Computed values

Crystal, Symmetry, System, Method, E_vac − E_CBM [eV], measured
SiO2, "P6322, hexagonal", "(10-10) surface plane, terminated by half a plane of O over Si2O, from the bulk band edges", hybrid DFT (HSE06), 2.07, SiO2 (phase not stated): surface electron affinity 0.9 eV